Calculated properties

With r²SCAN, we obtain for LaAl8 (I4/mmm, tetragonal) a DOS(EF) of 0.45 per eV per atom.

Calculations on Pr2Zn5Sn (Cmcm, orthorhombic) with r²SCAN yield a DOS(EF) of 0.41 per eV per atom.

Calculations on BaRhGa (P2_13, cubic) with r²SCAN yield a DOS(EF) of 0.58 per eV per atom.

Calculations on Ag4Mo2O9 (P-1, triclinic) with r²SCAN yield a DOS(EF) of 0.30 per eV per atom.

Calculations on Nb3Mn4Al (P4/mmm, tetragonal) with r²SCAN yield a DOS(EF) of 0.41 per eV per atom.

With r²SCAN, we obtain for NpIr2P2 (P4/nmm, tetragonal) a DOS(EF) of 0.32 per eV per atom.

With r²SCAN, we obtain for Sc8P4Se3 (C2/m, monoclinic) a DOS(EF) of 0.46 per eV per atom.

Calculations on ScMoGe (P4/nmm, tetragonal) with r²SCAN yield a DOS(EF) of 0.73 per eV per atom.

Calculations on Ba2SiN2 (Cmce, orthorhombic) with r²SCAN yield a DOS(EF) of 0.087 per eV per atom.

Calculations on Sc5NbGa6 (C2/m) with r²SCAN yield a DOS(EF) of 0.56 per eV per atom.

With r²SCAN, we obtain for Mg3InSn2 (Cmmm, orthorhombic) a DOS(EF) of 0.39 per eV per atom.

Calculations on Sc2SnSe (Pmmn, orthorhombic) with r²SCAN yield a DOS(EF) of 0.26 per eV per atom.